| formula | symmetry | case | method | result |
|---|---|---|---|---|
| rock-salt indium nitride | - | uniaxial strain ∥ [111]: -1% | r²SCAN+rVV10 | ΔE vs. the undeformed cell 1.380 meV/atom; uniaxial stress (tension positive) -3.206 GPa |
| Cu2ZnSnS4 | I-4 | -3.6% uniaxial strain along [110], other dimensions held | SG4 | ΔE vs. the undeformed cell 10.68 meV/atom; uniaxial stress (tension positive) -4.786 GPa |
| LaIn2BiTe4 | No. 10 | ε_biax = +3.6% in the (001) plane | HISS | ΔE vs. the undeformed cell 14.66 meV/atom; mean biaxial stress (tension positive) 1.698 GPa |
| ordered Mg0.6Zn0.4Se | No. 119 | uniaxial strain ∥ [110]: +3% | TM | ΔE vs. the undeformed cell 2.216 meV/atom; uniaxial stress (tension positive) 1.057 GPa |